Simulation summary

* Sr2ZrSnO6 [P4/mmm]: PBEsol cell volume V 136.7 Å³, number of atoms in the cell 10
* cubic InBi (indium monobismuthide) [Fm3̄m]: r2SCAN-L cell volume V (Z = 4) 249.9 Å³, volume per atom 31.24 Å³
* tetragonal Ir1 O4 Ru1 [I4₁md]: r2SCAN cell volume V 253.0 Å³, number of atoms in the cell 24
* rhombohedral Ag1 La1 S1 Te1 [R3̄m]: r2SCAN+rVV10 cell volume V (hexagonal axes) 665.5 Å³, number of formula units Z 6
* trigonal CuGaS₂ (copper thiogallate) [P3m1]: PET-MAD-S 1.6 (machine-learned potential) cell volume V 75.35 Å³, number of atoms in the cell 4, volume per atom 18.84 Å³
* monoclinic ordered Zn₀.₄Hg₀.₆Se₀.₄Te₀.₆ [Cm]: r2SCAN cell volume V (20 atoms) 600.5 Å³, volume per atom 30.02 Å³
* Cs2BeSiO4 [Cm]: r2SCAN+rVV10 cell volume V (16 atoms) 284.2 Å³, volume per atom 17.76 Å³
* ScBC [P63/mmc]: LDA cell volume V (6 atoms) 50.99 Å³